formula	space group	method	450 nm reflectance [%]	550 nm reflectance [%]	633 nm reflectance [%]	650 nm reflectance [%]
Ba4SrIn5Sn	P-6m2	r²SCAN	50	53	56	56
CaRhIn	Pnma	r²SCAN	55	59	62	63
LaY2Al6	P6/mmm	r²SCAN	56	55	54	54
Ru3Rh	Pmm2	r²SCAN	73	74	71	70
LaPd7P2	I4/mmm	r²SCAN	47	47	46	46
La5Ni2Ge	I4/mcm	r²SCAN	57	58	58	58
Sr3Mg4Ag4	Immm	r²SCAN	66	68	76	77
AuGe3Te4	Amm2	r2SCAN+rVV10	75	73	72	72